DFT results

Task: estimate the r²SCAN result for WTi4Sc3N8 in Cm.
Answer: magnetic moment 0.00 μB per formula unit

Q: What does PBE give for FeCrLa2O6 in Fm-3m (remark: not the ground state)?
A: The magnetic moment is 7.45 μB per formula unit.

Q: What does PBEsol give for Ag4FeHf5 in P4/mmm?
A: The magnetic moment is 0.44 μB per formula unit.

Task: estimate the r²SCAN result for AlIrScLi in F-43m.
Answer: magnetic moment 0.00 μB per formula unit

Q: What does r²SCAN give for NaBC in P63/mmc?
A: The magnetic moment is 0.00 μB per formula unit.

Task: estimate the r²SCAN+rVV10 result for Cs2BaO2 in R-3m.
Answer: magnetic moment 0.00 μB per formula unit

Task: estimate the r²SCAN result for Na3PO4 in I-42m.
Answer: magnetic moment 0.00 μB per formula unit

Q: What does PBEsol give for MoCoP2 in P63/mmc?
A: The magnetic moment is 0.00 μB per formula unit.